tetragonal Pb2SnSrTe4 (P4/mmm) by HSE06 → CBM effective mass 0.14 m₀